Simulation summary

Crystal	Symmetry	Method	Result
Ni2RhB	Cmcm	r2SCAN meta-GGA	saturation magnetic polarisation Js 0.16 T; electron spin polarisation at εF -40 %
Ba4AlGe3	Pmm2	r2SCAN meta-GGA	saturation magnetic polarisation Js 0.031 T; electron spin polarisation at εF -28 %
Ca2RhIrZn	Imm2	r2SCAN meta-GGA	saturation magnetic polarisation Js 0.064 T; electron spin polarisation at εF -24 %
U2Mo3Ge4	P21/c	r2SCAN meta-GGA	saturation magnetic polarisation Js 0.32 T; electron spin polarisation at εF 20 %
Ni4AmO8	C2/m	r2SCAN+U	saturation magnetic polarisation Js 0.68 T
Ca3Mg2Ni2As4	P-3m1	r2SCAN meta-GGA	saturation magnetic polarisation Js 0.035 T; electron spin polarisation at εF -60 %
Ba5Sr2Nb3O15	I4	r2SCAN meta-GGA	saturation magnetic polarisation Js 0.030 T; electron spin polarisation at εF -96 %
MnNb3(PO4)6	P1	r2SCAN+U	saturation magnetic polarisation Js 0.098 T
Sr2Ni15Zn2	R-3m	r2SCAN meta-GGA	saturation magnetic polarisation Js 0.33 T; electron spin polarisation at εF -66 %
V4Cr3Ir	P4/mmm	r2SCAN meta-GGA	saturation magnetic polarisation Js 0.076 T; electron spin polarisation at εF -47 %
ZrMn	Fd-3m	r2SCAN meta-GGA	saturation magnetic polarisation Js 0.065 T; electron spin polarisation at εF 3 %
Ti3CrCo2	P4/mmm	r2SCAN meta-GGA	saturation magnetic polarisation Js 0.023 T; electron spin polarisation at εF 70 %
MnPd4Pt4	I4/mmm	r2SCAN meta-GGA	saturation magnetic polarisation Js 0.56 T; electron spin polarisation at εF 9 %
CePt2	Fd-3m	r2SCAN meta-GGA	saturation magnetic polarisation Js 0.20 T; electron spin polarisation at εF 31 %
Zr4NiCuP2	Pm	r2SCAN meta-GGA	saturation magnetic polarisation Js 0.047 T; electron spin polarisation at εF 5 %
Ca3Ni7Cu2	R-3m	r2SCAN meta-GGA	saturation magnetic polarisation Js 0.098 T; electron spin polarisation at εF -35 %
VRhPt14	P4/mmm	r2SCAN meta-GGA	saturation magnetic polarisation Js 0.074 T; electron spin polarisation at εF -14 %
Ca2NiPd3	R-3m	r2SCAN meta-GGA	saturation magnetic polarisation Js 0.030 T; electron spin polarisation at εF -8 %
RbMn2PuI8	P-3	r2SCAN+U	saturation magnetic polarisation Js 0.33 T
Ti3Mo3Ga2	R32	r2SCAN meta-GGA	saturation magnetic polarisation Js 0.048 T; electron spin polarisation at εF 14 %
Pb2EuI6	R-3m	r2SCAN+rVV10	saturation magnetic polarisation Js 0.21 T
CoRuRh2	P4/mmm	r2SCAN meta-GGA	saturation magnetic polarisation Js 0.58 T; electron spin polarisation at εF -34 %
LiGaPaBr6	P-31c	r2SCAN+rVV10	saturation magnetic polarisation Js 0.041 T
Pd4Pt3Cu	C2/m	r2SCAN meta-GGA	saturation magnetic polarisation Js 0.21 T; electron spin polarisation at εF -33 %